Simulation summary

tachyhydrite (CaMg2Cl6·12H2O) by r2SCAN+rVV10 => Pugh's ratio B/G 4.50, longitudinal wave speed cL 3.46 km s⁻¹, vt 1.43 km s⁻¹, Debye-averaged speed of sound 1.62 km s⁻¹, T_Debye 217 K, minimum lattice thermal conductivity κ_min 0.71 W m⁻¹ K⁻¹
intermetallic TiIr3 [P6_3/mmc] by HSE06 => electronic DOS in a window of about ±0.2 eV centered on the Fermi energy 0.571 states/eV per atom
Al2BeN4Si [I-42m], electrons by r2SCAN+SOC => maximum power factor divided by relaxation time at 300 K 5.7 ×10¹⁰ W/(m K² s), maximum power factor divided by relaxation time at 600 K 19 ×10¹⁰ W/(m K² s), maximum power factor divided by relaxation time at 900 K 38 ×10¹⁰ W/(m K² s)
tin bismuth phosphide SnBiP2 [R-3m] by r²SCAN => ε2 at 3 eV excluding the intraband (Drude) term 12, ε2 at 5 eV excluding the intraband (Drude) term 2.3
intermetallic SrMgIn2Ga [I-4m2] by r²SCAN => bare intraband plasma frequency ħω_p 4.34 eV, smallest eigenvalue of the unscreened plasma frequency tensor 3.00 eV, lowest-energy plasmon 11.41 eV, −ε1/ε2 at 633 nm 0.07, solar absorptance of an opaque sample 40 %, VLT (10 nm film) 18 %
AgS4SbSn [Imma] by HSE06+SOC => intrinsic Scc(300 K) -142 μV K⁻¹, intrinsic Scc(600 K) -110 μV K⁻¹, intrinsic Scc(900 K) -107 μV K⁻¹
R-3m RbTbS2(10-14) on Pm-3m BaSnO3(110) by r2SCAN+rVV10 with HSE06 band edges (remark: 4f levels left out) => ΔEv (RbTbS2 relative to BaSnO3) 2.30 eV, ΔEc (RbTbS2 relative to BaSnO3) 2.84 eV
La6P2SbSe3 [C2/m] by r2SCAN+rVV10 => reflectance (λ = 450 nm) 28 %, reflectance (λ = 550 nm) 26 %, reflectance (λ = 633 nm) 20 %, reflectance (λ = 650 nm) 19 %